At the DFT-PBEsol level, HfW2NbSi4 (space group Pm) shows a lowest optical phonon frequency at Γ (imaginary shown as negative) of 107.1 cm-1.

At the DFT-r2SCAN level, HfRhAu2 (space group Pmmn) shows a calculated band-gap energy (incl. SOC) of 0.00 eV.

At the r²SCAN+rVV10 level, the (101) surface of Cu2ZnGeTe4 (space group I-4) (ending in half a plane of Cu over Te and Zn) shows a WF of 3.98 eV.

At the a learned potential level, amorphous silicon aluminum yttrium oxide (Al/(Si+Al+Y) = 0.24, Y/(Si+Al+Y) = 0.18) shows a dens. of 2.878 g/cm^3, a number of atoms per unit volume of 71.731 atoms/nm³ and an average cation CN of 4.479.

According to DFT-PBEsol, YNi4B (space group P6/mmm) (external pressure of 7.5 GPa) has a mean atomic volume of 11.5 Å³ per atom.

At the r²SCAN+rVV10 level, Fm-3m Au(100) on P4/nmm LaOBr(001) shows a shortest film–substrate distance of 2.98 angstrom and a potential step due to the interface dipole of 0.862 eV.

At the DFT-r2SCAN level, Mn2ZnC (space group P6_3/mmc) shows a formation energy per atom of -0.08 eV/atom.

At the r²SCAN+rVV10 with HSE06 band edges level, Fd-3m HfMo2(100) on I4mm BaSrTi2O6(100) [perovskite (110)] (remark: this method failed a lab check: a barrier's change between two metals on one substrate) shows a Schottky barrier Φn of 0.0489 eV and a Schottky barrier Φp of 3.26 eV.

At the r²SCAN shifted to the HSE06 gap level, Ca2Pt3O8 (space group R-3m) shows a direct optical absorption onset E_onset at 1 μm⁻¹ of 3.38 eV, a calculated energy difference ΔE (absorption onset minus band gap) of 0.47 eV, a direct optical absorption onset E_onset at 10 μm⁻¹ of 4.03 eV, an α at 589 nm (direct transitions only) of 0.00 per μm and an ideal solar conversion efficiency of a 0.5 micron thick PV cell without phonon-assisted absorption of 2.2 %.

According to DFT-r2SCAN, CrNpOS2 (space group C2/m) has an elastic stiffness constant C44 of 69.4 GPa, an elastic stiffness constant C55 of 58.7 GPa, an elastic stiffness constant C66 of 68.1 GPa, an elastic stiffness constant C15 of -2.6 GPa, an elastic stiffness constant C25 of -13.5 GPa and an elastic stiffness constant C35 of 0.9 GPa.

According to r²SCAN+rVV10, a L21 Co2FeAl(110)/cubic SrTiO3(100) junction, coincidence cell 3 (remark: this method failed a lab check: work of separation) has a W_sep of 1.76 J/m².

According to DFT-r2SCAN, Pd5AuH4 (space group C2/m) has a plasma energy of 5.07 eV, a vF,rms of 6.71 ×10⁵ m/s, a ρ0λ product of 13.3 ×10⁻¹⁶ Ω m², an ωp,min of 4.23 eV, a ħω_p (max) of 5.97 eV and a ρ0λ along the best axis of 9.16 ×10⁻¹⁶ Ω m².

According to DFT (LDA), CsAsO2 (space group P3_121) has an electron effective mass of 0.44 m₀.

At the r²SCAN+rVV10 level, amorphous Ge–Sb–Se (15 at.% Ge, 20 at.% Sb and 65 at.% Se) (remark: a learned potential made the glass; this method failed its lab check; its conductivities tend to be low) shows an Allen-Feldman thermal conductivity at 100 K of 0.132 W m⁻¹ K⁻¹, an Allen-Feldman thermal conductivity at 150 K of 0.140 W m⁻¹ K⁻¹, an Allen-Feldman thermal conductivity at 200 K of 0.143 W m⁻¹ K⁻¹, an Allen-Feldman thermal conductivity at 250 K of 0.145 W m⁻¹ K⁻¹, an Allen-Feldman thermal conductivity at 400 K of 0.147 W m⁻¹ K⁻¹ and an Allen-Feldman thermal conductivity at 500 K of 0.148 W m⁻¹ K⁻¹.

According to DD-RSH-CAM, a V_O center in Bi2O2Se (space group I4/mmm) (remark: further charges may be stable) has an ε(2+/+) − Ev of 1.03 eV, an Ec − ε(2+/+) of 0.00 eV, an ε(+/0) − Ev of 1.03 eV and an Ec − ε(+/0) of 0.00 eV.

At the r²SCAN + spin-orbit coupling level, free holes in Ca3Ti2O7 (space group I4/mmm) shows a Seebeck coefficient at 900 K and a carrier concentration of 1e+18 cm⁻³ of 792 uV/K, a Seebeck coefficient at 900 K and a carrier concentration of 1e+19 cm⁻³ of 594 uV/K, a Seebeck coefficient at 900 K and a carrier concentration of 1e+20 cm⁻³ of 398 uV/K and a Seebeck coefficient at 900 K and a carrier concentration of 1e+21 cm⁻³ of 216 uV/K.

At the G0W0@r²SCAN (with r²SCAN's spin-orbit coupling added) level, YAl3Te6 (space group P-31c) shows a calculated spin-orbit-corrected G0W0 minimum direct gap of 2.84 eV and a calculated G₀W₀+SOC gap difference Eg(direct) − Eg(fundamental) of 0.00 eV.

At the GFN1-xTB (tight binding) level, 4H-GeC (space group P63mc) shows a mean atomic volume of 12.4 Å³ per atom.

At the DFT-r2SCAN level, the (210) surface of Sr2NiNbO6 (space group Fm-3m) shows a WF of 5.21 eV.

At the DFT-r2SCAN level, Ta3Mn2Ru (space group P4/mmm) shows an EFG Vzz (Mn) of 0.15 ×10²¹ V/m², an asymmetry parameter η of the Mn EFG tensor of 0.00, a magnitude of e²qQ/h at the Mn site of 1.22 MHz, a Mn NQR frequency ν_NQR (highest line) of 0.367 MHz, an EFG Vzz (Ru) of 0.31 ×10²¹ V/m² and an asymmetry parameter η of the Ru EFG tensor of 0.00.

According to DFT-PBEsol, β-TaNO (space group P21/c) (+1.6% biaxial strain in the (010) plane) has a strain energy Es of 8.456 meV atom⁻¹ and an average of the two in-plane principal stresses (tension taken as positive) of 7.910 GPa.

At the r²SCAN+rVV10 level, amorphous AlScON (38.8 at.% Al, 4.3 at.% Sc, 41.6 at.% O and 15.4 at.% N) (remark: a learned potential made the glass) shows a specific heat capacity in the harmonic approximation at 100 K of 0.211 J g⁻¹ K⁻¹, a specific heat capacity in the harmonic approximation at 150 K of 0.381 J g⁻¹ K⁻¹, a specific heat capacity in the harmonic approximation at 200 K of 0.534 J g⁻¹ K⁻¹, a specific heat capacity in the harmonic approximation at 250 K of 0.661 J g⁻¹ K⁻¹, a specific heat capacity in the harmonic approximation at 300 K of 0.761 J g⁻¹ K⁻¹ and a specific heat capacity in the harmonic approximation at 400 K of 0.899 J g⁻¹ K⁻¹.

At the r²SCAN+rVV10 level, a tetragonal Ni3P(100)/tetragonal Zr2Si(101) junction shows a W_sep of 4.00 J/m², a shortest film–substrate distance of 2.16 angstrom and a ΔΦ (film relative to the substrate) of 1.50 eV.

At the DFT-r2SCAN level, CuNbSe2 (space group P6_3mc) shows a real part of the relative permittivity at 633 nm of 10 and an absorptive part ε2 of the complex permittivity for 633 nm light of 15.

At the DFT-r2SCAN level, NbRh (space group Pmma) shows a total magnetic moment per atom of 0.00 Bohr magnetons per atom.

At the DFT-r2SCAN level, Hf5Ga3 on Si(111) shows an interfacial energy of -0.15 J/m².

At the DFT-r2SCAN level, Cu2AuSiSe4 (space group I-42m) shows an elastic stiffness constant C11 of 90.6 GPa, an elastic stiffness constant C12 of 68.9 GPa, an elastic stiffness constant C13 of 62.5 GPa, an elastic stiffness constant C33 of 85.8 GPa, an elastic stiffness constant C44 of 28.6 GPa and an elastic stiffness constant C66 of 37.8 GPa.

At the DFT-r2SCAN level, Y3RuRh2 (space group P4/mmm) shows an EFG Vzz (Ru) of 2.48 ×10²¹ V/m², an asymmetry parameter η of the Ru EFG tensor of 0.00, a magnitude of e²qQ/h at the Ru site of 27.6 MHz, a Ru NQR frequency ν_NQR (highest line) of 8.29 MHz, an EFG Vzz (Rh) of -1.35 ×10²¹ V/m² and an asymmetry parameter η of the Rh EFG tensor of 0.00.

According to r²SCAN+U, beta-CrPO4 (space group Cmcm) has a Cr RMS displacement per axis at 298 K of 0.057 angstrom, a P RMS displacement per axis at 298 K of 0.055 angstrom and an O RMS displacement per axis at 298 K of 0.071 angstrom.

According to WC, Mg3CdZn2Se6 (space group P3m1) has a hole effective mass (harmonic mean over directions) of 0.432 m₀.

At the DFT-r2SCAN level, FrOsF6 (space group R-3m) shows a mean atomic volume of 19.6 Å³ per atom.

At the DFT-r2SCAN level, SnSe2 (space group Pbcn) shows a crystallographic density Dx of 5.771 g/cm^3, an average nearest-neighbour interatomic distance of 2.674 angstrom, a unit-cell edge length a of 6.225 angstrom, a b-axis length of 7.634 angstrom, a lattice constant c of 6.700 angstrom and a mean distance between the selenium site and the 3 closest atoms of 2.728 angstrom. As measured, SnSe2 (trigonal, P-3m1) has a density of 6.01 g/cm³.